According to DFT (r2SCAN), Mn2Ir5SnB2 (P4/mbm, No. 127) has a density of states at the Fermi level with spin-orbit coupling of 0.17 per eV per atom. According to DFT (r2SCAN), NbMnIr6 (P-6m2, No. 187) has a density of states at the Fermi level with spin-orbit coupling of 0.59 per eV per atom and a cohesion energy calculated with SO coupling of 6.41 eV atom⁻¹. At the DFT (r2SCAN) level, TiTaMo2 (P4/mmm) shows a density of states at the Fermi level with spin-orbit coupling of 1.36 per eV per atom. At the DFT (r2SCAN) level, Ni2GeTe (Pmmn) shows a density of states at the Fermi level with spin-orbit coupling of 0.48 per eV per atom. According to DFT (r2SCAN), Eu2Au2Sn5 (P21/m, No. 11) has a density of states at the Fermi level with spin-orbit coupling of 0.55 per eV per atom. According to DFT (r2SCAN), HfNiCuAl (P63mc) has a density of states at the Fermi level with spin-orbit coupling of 0.59 per eV per atom and a cohesion energy calculated with SO coupling of 5.03 eV atom⁻¹. According to DFT (r2SCAN), Au2ZrAl (Fm-3m, No. 225) has a density of states at the Fermi level with spin-orbit coupling of 0.30 per eV per atom. At the DFT (r2SCAN) level, Y4Ru2Au (R-3m, No. 166) shows a density of states at the Fermi level with spin-orbit coupling of 0.51 per eV per atom. At the DFT (r2SCAN) level, YPt2Cu3 (P6/mmm) shows a density of states at the Fermi level with spin-orbit coupling of 0.27 per eV per atom and a cohesion energy calculated with SO coupling of 4.92 eV atom⁻¹. At the r2SCAN+rVV10 level, Cs2CePa2Se6 (C2/m, No. 12) shows a density of states at the Fermi level with spin-orbit coupling of 0.51 per eV per atom. According to DFT (r2SCAN), Sr2Ni4Sn3Sb (P-4m2) has a density of states at the Fermi level with spin-orbit coupling of 0.56 per eV per atom. At the DFT (r2SCAN) level, NiRh2PtAl4 (R-3m, No. 166) shows a density of states at the Fermi level with spin-orbit coupling of 0.59 per eV per atom and a cohesion energy calculated with SO coupling of 5.27 eV atom⁻¹. According to DFT (r2SCAN), Ba2RhHfO6 (Fm-3m) has a density of states at the Fermi level with spin-orbit coupling of 0.41 per eV per atom. At the DFT (r2SCAN) level, Ba3Bi4O12 (Im-3m) shows a density of states at the Fermi level with spin-orbit coupling of 0.08 per eV per atom. According to DFT (r2SCAN), Ba2SrBiO6 (P-31c, No. 163) has a density of states at the Fermi level with spin-orbit coupling of 0.68 per eV per atom. According to DFT (r2SCAN), Ti2Nb2Ir (I4/mmm, No. 139) has a density of states at the Fermi level with spin-orbit coupling of 0.81 per eV per atom and a cohesion energy calculated with SO coupling of 6.11 eV atom⁻¹. According to DFT (r2SCAN), Sr2CaRh4Sb3 (P-4m2) has a density of states at the Fermi level with spin-orbit coupling of 0.65 per eV per atom. According to DFT (r2SCAN), MnPt9Sn2 (P4/mmm, No. 123) has a density of states at the Fermi level with spin-orbit coupling of 0.55 per eV per atom. At the DFT (r2SCAN) level, MgRhAu2 (P4/mmm, No. 123) shows a density of states at the Fermi level with spin-orbit coupling of 0.53 per eV per atom. According to DFT (r2SCAN), MgHfNiPt (F-43m, No. 216) has a density of states at the Fermi level with spin-orbit coupling of 0.45 per eV per atom and a cohesion energy calculated with SO coupling of 5.07 eV atom⁻¹. At the DFT (r2SCAN) level, Fe5RhPt4 (Pmmm, No. 47) shows a density of states at the Fermi level with spin-orbit coupling of 0.43 per eV per atom and a cohesion energy calculated with SO coupling of 5.17 eV atom⁻¹. At the DFT (r2SCAN) level, CaAu4Si (Cmcm, No. 63) shows a density of states at the Fermi level with spin-orbit coupling of 0.38 per eV per atom. According to DFT (r2SCAN), Sr2Pd6GeBi (C2/m) has a density of states at the Fermi level with spin-orbit coupling of 0.42 per eV per atom. According to DFT (r2SCAN), TaVMoFe (F-43m, No. 216) has a density of states at the Fermi level with spin-orbit coupling of 0.56 per eV per atom. According to DFT (r2SCAN), PuOs4P12 (Im-3) has a density of states at the Fermi level with spin-orbit coupling of 0.12 per eV per atom. At the DFT (r2SCAN) level, Y4RhPt3 (Pmm2, No. 25) shows a density of states at the Fermi level with spin-orbit coupling of 0.68 per eV per atom and a cohesion energy calculated with SO coupling of 5.81 eV atom⁻¹. According to DFT (r2SCAN), Ta6GaSb (Pm-3, No. 200) has a density of states at the Fermi level with spin-orbit coupling of 1.29 per eV per atom. According to r2SCAN+rVV10, Zr3VTe8 (C2/m) has a density of states at the Fermi level with spin-orbit coupling of 0.45 per eV per atom. According to DFT (r2SCAN), PdAgAu14 (Amm2, No. 38) has a density of states at the Fermi level with spin-orbit coupling of 0.39 per eV per atom. According to r2SCAN+rVV10, FrPtSb (P21/c) has a density of states at the Fermi level with spin-orbit coupling of 0.27 per eV per atom. According to r2SCAN+U, Ba2FePtO6 (Fm-3m, No. 225) has a density of states at the Fermi level with spin-orbit coupling of 0.36 per eV per atom. According to DFT (r2SCAN), TaRuP (Pnma, No. 62) has a density of states at the Fermi level with spin-orbit coupling of 0.21 per eV per atom and a cohesion energy calculated with SO coupling of 6.51 eV atom⁻¹.